First-principles data

According to DFT (r2SCAN), TiFe2P2 (space group No. 164) has a heat of formation of -0.64 eV atom⁻¹.
At the DFT (r2SCAN) level, Pd2RhSi (space group No. 69) shows an ε1 at 633 nm of -1.9 and an imaginary permittivity ε″ at 633 nm of 27.
According to DFT (r2SCAN), La6In5Bi (space group Immm) has an optical absorption per unit volume of a small spherical particle in water between 400 and 700 nm of 19 μm²/μm³ and an optical absorption per unit volume of a small spherical particle in water between 700 and 1350 nm of 5.5 μm²/μm³.
At the r2SCAN+rVV10 with HSE06 band edges level, nitrogen substituting for sulfur (N_S) in 2H-SnS2 (space group No. 164) (in the growth that favours it most) (remark: further charges may be stable) shows a ΔEf(q = +3) with the Fermi energy at the VBM of 0.84 eV, a ΔEf(q = +2) with the Fermi energy at the VBM of 2.25 eV, a ΔEf(q = +1) with the Fermi energy at the VBM of 2.44 eV, a ΔEf(q = 0) with the Fermi energy at the VBM of 3.21 eV and a ΔEf(q = -1) with the Fermi energy at the VBM of 4.48 eV.